{"formula": "HfNi2As2", "sg": "P-3m1", "xc": "r²SCAN", "lattice parameter along the a axis [Å]": 3.935, "c-axis lattice parameter [Å]": 5.897, "ρ [g cm⁻³]": 9.360, "mean nearest-neighbour (NN) spacing [Å]": 2.390}
{"formula": "Mg2ZnP2", "sg": "P3m1", "case": "electrons as charge carriers", "xc": "HSE06+SOC", "maximum S²σ/τ at 300 K for abs(S) ≥ 100 μV/K [×10¹⁰ W/(m K² s)]": 14, "maximum S²σ/τ at 600 K for abs(S) ≥ 100 μV/K [×10¹⁰ W/(m K² s)]": 50}
{"formula": "Y2Ag2Sn", "sg": "P2/m", "xc": "GGA-PBEsol", "volume [A^3/atom]": 22.8}
{"formula": "Ca4Ag2Zn", "sg": "R-3m", "xc": "r²SCAN", "number of 4d electrons per silver atom in filled states": 9.9, "occupied Ag 4d band centre relative to E_F [eV]": -5.01, "number of 3d electrons per zinc atom in filled states": 10, "occupied Zn 3d band centre relative to E_F [eV]": -7.13}
{"formula": "LaAgMgAl4", "sg": "P4/mmm", "case": "in the LaAgMgIn4 lattice", "xc": "HSE", "softest optical mode frequency at q = 0 (negative if unstable) [cm⁻¹]": 46.07}
{"formula": "Pt7Ag5", "sg": "P2/m", "case": "neutral Pt-on-Ag antisite defect (next to 8 Ag and 4 Pt), 24 atoms per supercell", "xc": "r2SCAN+SOC", "DOS within ~0.4 eV of E_F [states/eV per atom]": 0.823}
{"formula": "Zr2TaFe (110)", "sg": "P4mm", "case": "6.6 Å slab", "xc": "GGA-PBEsol", "work function [eV]": 3.99}
{"formula": "Sr3Cu2Ga4", "sg": "C2/m", "xc": "r²SCAN", "Fermi-level density of states [per eV per atom]": 0.43}
{"formula": "Y2Si2O7", "sg": "P21/m", "case": "holes", "xc": "HSE06+SOC", "remark": "The holes are so heavy that they may hop rather than move in bands, which the calculation assumes", "S (300 K, doping 1e+18 cm⁻³) [uV/K]": 721, "S (300 K, doping 1e+19 cm⁻³) [uV/K]": 522, "S (300 K, doping 1e+20 cm⁻³) [uV/K]": 326, "S (300 K, doping 1e+21 cm⁻³) [uV/K]": 140}
{"formula": "Au2ZrGa", "sg": "Fm-3m", "xc": "r²SCAN", "C_abs/V of a small sphere in water (400–700 nm) [μm²/μm³]": 18, "C_abs/V of a small sphere in water (700–1350 nm) [μm²/μm³]": 3.2}
{"formula": "AgIn3Sb2Te2", "sg": "P-4m2", "xc": "optB88-vdW", "B_0 [GPa]": 36}
{"formula": "CaLaAgTe3", "sg": "P21/m", "case": "Mg on La's site, in the growth that favours it most", "xc": "r2SCAN+rVV10 with HSE06 band edges", "formation energy in the 0 charge state with the Fermi level at the valence band maximum [eV]": 1.55, "formation energy in the -1 charge state with the Fermi level at the valence band maximum [eV]": 1.58}